{"compound": "magnesium manganese iodide Mg2MnI6", "space_group": "P-31m", "method": "r2SCAN+U+rVV10", "electron mass (in the ab plane) [m_e]": 0.87, "electron mass (along c) [m_e]": 12}
{"compound": "strontium magnesium molybdenum nitride SrMgMo2N4", "space_group": "P-3m1", "method": "DFT (r2SCAN)", "bulk modulus [GPa]": 236}
{"compound": "La2Ag3Zn intermetallic", "space_group": "Pmm2", "method": "DFT (r2SCAN)", "field gradient Vzz (Zn) [×10²¹ V/m²]": 7.27, "field gradient's asymmetry (Zn)": 0.27, "quadrupole coupling size (Zn) [MHz]": 21.5, "highest NQR line (Zn) [MHz]": 6.34}
{"compound": "cesium gold thorium selenide CsAuThSe3", "space_group": "Cmcm", "method": "r2SCAN+rVV10", "quadrupole coupling size (Th) [MHz]": 902, "highest NQR line (Th) [MHz]": 267}
{"compound": "lanthanum(III) fluoride", "space_group": "Pnma", "method": "DFT (r2SCAN)", "shear modulus [GPa]": 43, "Young's modulus [GPa]": 112, "experiment": "LaF3 (P-3c1): shear modulus 46 GPa, Young's modulus 120 GPa"}
{"compound": "calcium tin fluoride Ca3SnF2", "space_group": "Cmcm", "system": "n-type carriers", "method": "r2SCAN + spin-orbit coupling", "remark": "The undoped crystal's own electrons and holes change the coefficient by 10 μV/K or more up to 10¹⁸ per cm³ at 900 K, and the second set's often at heavier doping and lower temperature too. Those values hang on the gap, and on giving electrons and holes the same relaxation time. r2SCAN usually makes a gap too narrow. HSE06 gives these bands a gap of 1.39 eV", "Seebeck coefficient at 600 K (doping 1e+18 per cm³) [μV/K]": -672, "Seebeck coefficient at 600 K (doping 1e+19 per cm³) [μV/K]": -474, "Seebeck coefficient at 600 K (doping 1e+20 per cm³) [μV/K]": -282, "Seebeck coefficient at 600 K (doping 1e+21 per cm³) [μV/K]": -124}
{"compound": "RaFeN3", "space_group": "Cmcm", "method": "DFT (r2SCAN)", "electrons per atom (filled shells, Fe 3d)": 6.3, "band centre from the valence band top (filled shells, Fe 3d) [eV]": -3.34, "electrons per atom (filled shells, N 2p)": 3.8, "band centre from the valence band top (filled shells, N 2p) [eV]": -4.87}
{"compound": "Cmcm ScGe(111) on Im-3m W(110)", "method": "r2SCAN+rVV10", "work of separation [J/m²]": 4.02, "shortest distance across [Å]": 2.61, "contact potential [eV]": -0.786}